LDA run on C1 N3 Ta4 (Pm, No. 6) finished: unit cell volume = 91.63 Å³, number of atoms in the cell = 8, volume per atom = 11.45 Å³
LDA run on B3 In1 N4 (Pmm2, No. 25) finished: unit-cell volume (Z = 1) = 85.70 Å³, volume per atom = 10.71 Å³
r2SCAN run on Ge2 Hf1 V1 (P4/mmm, No. 123) (remark: not the ground state; doubtful) finished: unit cell volume = 73.48 Å³, number of atoms in the cell = 4
PET-OMat (a learned potential that was trained on PBE), at its own relaxed structure and not DFT's run on rock-salt magnesium oxide finished: volume of the conventional unit cell (Z = 4) = 77.12 Å³
PET-OMat-S (machine-learned potential) run on Hf1 O4 Ta1 (I4_1md, No. 109) finished: unit cell volume (24 atoms) = 297.0 Å³
PBEsol run on Co1 Pd1 (Pm-3m, No. 221) finished: volume of the unit cell = 25.78 Å³, number of atoms in the cell = 2
PBE run on B1 Cr5 Si3 (P6_3/mcm, No. 193) finished: unit-cell volume = 200.0 Å³, number of atoms in the cell = 18
r2SCAN run on Ag1 Lu1 S3 Sr1 (Cmcm, No. 63) finished: cell volume = 537.8 Å³, number of atoms in the cell = 24